DFT results

[DFT (PBEsol)] VMoIr10 (#44): formation enthalpy = -0.2 eV/atom
[r2SCAN+rVV10] As2TeSeI2 (Pm): formation enthalpy = -0.1 eV/atom
[DFT (PBEsol)] YZnGa3 (#107): formation enthalpy = -0.4 eV/atom
[r2SCAN+D3(BJ)] V2Sn3S10 (C2/m), sheet, 1 layer: formation enthalpy = -0.7 eV/atom
[r2SCAN+rVV10] C10H18P2Pb (#15): formation enthalpy = -0.1 eV/atom
[r2SCAN+SOC] Ca2Ag (#140) (remark: doubtful: it includes the strain energy of another functional's geometry): formation enthalpy = -0.2 eV/atom
[DFT (r2SCAN)] RaAu (#62): formation enthalpy = -0.7 eV/atom
[DFT (r2SCAN)] MgFe6Sn6 (#191): formation enthalpy = 0.1 eV/atom
[WC] CrMn2Co (Fm-3m) (remark: doubtful: it includes the strain energy of another functional's geometry): formation enthalpy = 0.1 eV/atom
[DFT (r2SCAN)] Y2Mn3Al (#166): formation enthalpy = -0.2 eV/atom
[DFT (r2SCAN)] YNi3Ga2 (#65): formation enthalpy = -0.5 eV/atom
[DFT (r2SCAN)] Fr3Mg2H7 (#139): formation enthalpy = -0.2 eV/atom